DFT results

Crystal & Symmetry & Case & Theory & Remark & Result \\
\hline
melt-quenched amorphous Ta$_{9.8}$Hf$_{8.9}$Ti$_{6.7}$Ge$_{6.3}$O$_{68.3}$ & - & - & r2SCAN+rVV10 & a learned potential made the glass; this method failed its lab check; its conductivities tend to be low & thermal conductivity (Allen-Feldman, 600 K) 0.839 W m⁻¹ K⁻¹ \\
Fe$_{5}$Pt & Cmmm & - & DFT (r2SCAN) & - & reflectance at a wavelength of 450 nm 51 %; reflectance at a wavelength of 550 nm 57 %; reflectance at a wavelength of 633 nm 59 %; reflectance at a wavelength of 650 nm 60 % \\
Cs3Ac3PuO8 & R-3m & - & r2SCAN+U & - & calculated energy band gap 1.8 eV \\
Sc$_{2}$Ag$_{2}$Cu$_{2}$InGa & P$\bar{4}$m2 & superlattice with a 1 + 1 repeat & hybrid DFT (HSE06) & - & V/N 17 Å³/atom \\
crystalline HfW/HfO$_{2}$ stack, interfacial oxygen 4.5 nm⁻² & - & - & DFT (r2SCAN) & a learned potential made the glass & vacuum WF of the gate electrode with the dielectric removed 4.580 eV; unrelaxed W$_{ad}$ 3.151 J/m2 \\
CaMgSn$_{5}$ & Cmmm & - & DFT (r2SCAN) & - & ε$_{1}$ at 633 nm -21; imaginary part of the dielectric function at 633 nm 24 \\
BaTe$_{3}$O$_{8}$ & P4$_{2}$/m & gap: G0W0 & derived from HSE06+D3, and from the Bethe-Salpeter equation (on r2SCAN's bands, from G0W0's gap), with any spin-orbit correction & - & first bright exciton energy with spin-orbit correction 4.19 eV \\
Rb$_{2}$NaNpSe$_{4}$ & P2/m & - & r2SCAN+rVV10 & - & shortest Np–Se distance 2.66 Å; shortest Na–Se distance 2.98 Å; shortest Rb–Se distance 3.31 Å \\
LaSb(100) on HfB$_{12}$(100) & - & - & r2SCAN+rVV10 & - & work of interfacial separation 1.56 J/m2; minimum distance across the interface d$_{min}$ 2.21 Å; Φ(LaSb) − Φ(HfB$_{12}$) -0.82 eV \\
C6H14N8NiO2 & P21/c & - & r2SCAN+rVV10 & - & ΔH$_{f}$ -0.1 eV atom⁻¹ \\
AlB2-type yttrium diboride & - & (10$\bar{1}$1) face, 15.9 Å thick & DFT (PBEsol) & - & density of states N(E) averaged over approximately E$_{F}$ ± 0.2 eV 0.324 states/eV per atom \\
Ho$_{6}$Ni$_{2}$Ga & Immm & - & DFT (r2SCAN) & - & (ρλ)_max (worst transport axis) 40.2 ×10⁻¹⁶ Ω m² \\